Ga₅Zn₂Mg in Immm
functional: DFT (r2SCAN)
energy above hull (E_hull): 118 meV atom⁻¹
cohesive energy (E_coh): 2.30 eV atom⁻¹
density of states at the Fermi energy: 0.29 per eV per atom
unenhanced Sommerfeld coefficient γ: 5.52 mJ/(mol K²)
mass density: 5.85 g cm⁻³

Sr2CuHfSe5 in Cmc21
functional: r²SCAN+rVV10
energy above hull (E_hull): 37 meV atom⁻¹
cohesive energy (E_coh): 4.72 eV atom⁻¹
density of states at the Fermi energy: 0.37 per eV per atom
unenhanced Sommerfeld coefficient γ: 7.83 mJ/(mol K²)
mass density: 6.09 g cm⁻³
formation enthalpy with spin-orbit coupling: -1.580 eV atom⁻¹

Al₃Zn₁₃ in Amm2
functional: DFT (r2SCAN)
energy above hull (E_hull): 49 meV atom⁻¹
cohesive energy (E_coh): 1.82 eV atom⁻¹
density of states at the Fermi energy: 0.27 per eV per atom
unenhanced Sommerfeld coefficient γ: 10.4 mJ/(mol K²)
mass density: 6.53 g cm⁻³

Hf₄C₂SbAs in P6̄m2
functional: DFT (r2SCAN)
energy above hull (E_hull): 38 meV atom⁻¹
cohesive energy (E_coh): 6.73 eV atom⁻¹
density of states at the Fermi energy: 0.55 per eV per atom
unenhanced Sommerfeld coefficient γ: 10.40 mJ/(mol K²)
mass density: 11.71 g cm⁻³
formation enthalpy with spin-orbit coupling: -0.965 eV atom⁻¹

Rh₃RuLa₂ in P6₃/mmc
functional: DFT (r2SCAN)
energy above hull (E_hull): 86 meV atom⁻¹
cohesive energy (E_coh): 5.63 eV atom⁻¹
density of states at the Fermi energy: 0.48 per eV per atom
unenhanced Sommerfeld coefficient γ: 6.78 mJ/(mol K²)
mass density: 10.16 g cm⁻³

Zr₅Te₈ in C2/m
functional: r²SCAN+rVV10
energy above hull (E_hull): 0.0 meV atom⁻¹
cohesive energy (E_coh): 4.92 eV atom⁻¹
density of states at the Fermi energy: 0.44 per eV per atom
unenhanced Sommerfeld coefficient γ: 13.5 mJ/(mol K²)
mass density: 6.49 g cm⁻³
formation enthalpy with spin-orbit coupling: -1.072 eV atom⁻¹

Nb₃YBa₄O₁₂ in Im3̄m
functional: DFT (r2SCAN)
energy above hull (E_hull): 29 meV atom⁻¹
cohesive energy (E_coh): 6.51 eV atom⁻¹
density of states at the Fermi energy: 0.29 per eV per atom
unenhanced Sommerfeld coefficient γ: 13.8 mJ/(mol K²)
mass density: 6.35 g cm⁻³

Cu₂Sc₆Ge in Immm
functional: DFT (r2SCAN)
energy above hull (E_hull): 92 meV atom⁻¹
cohesive energy (E_coh): 4.30 eV atom⁻¹
density of states at the Fermi energy: 0.79 per eV per atom
unenhanced Sommerfeld coefficient γ: 16.65 mJ/(mol K²)
mass density: 4.29 g cm⁻³

Nb2FeCo3 in P63/mmc
functional: DFT (r2SCAN)
energy above hull (E_hull): 86 meV atom⁻¹
cohesive energy (E_coh): 5.36 eV atom⁻¹
density of states at the Fermi energy: 1.11 per eV per atom
unenhanced Sommerfeld coefficient γ: 15.66 mJ/(mol K²)
mass density: 8.82 g cm⁻³

YScAl2 in P4/mmm
functional: DFT (r2SCAN)
energy above hull (E_hull): 35 meV atom⁻¹
cohesive energy (E_coh): 4.28 eV atom⁻¹
density of states at the Fermi energy: 0.39 per eV per atom
unenhanced Sommerfeld coefficient γ: 3.64 mJ/(mol K²)
mass density: 3.67 g cm⁻³

NiCu in C2/m
functional: DFT (r2SCAN)
energy above hull (E_hull): 65 meV atom⁻¹
cohesive energy (E_coh): 4.21 eV atom⁻¹
density of states at the Fermi energy: 0.60 per eV per atom
unenhanced Sommerfeld coefficient γ: 2.82 mJ/(mol K²)
mass density: 9.30 g cm⁻³

Bi₆In₈Sr in R3̄
functional: r²SCAN+rVV10
energy above hull (E_hull): 64 meV atom⁻¹
cohesive energy (E_coh): 2.68 eV atom⁻¹
density of states at the Fermi energy: 0.44 per eV per atom
unenhanced Sommerfeld coefficient γ: 15.5 mJ/(mol K²)
mass density: 7.66 g cm⁻³
formation enthalpy with spin-orbit coupling: -0.100 eV atom⁻¹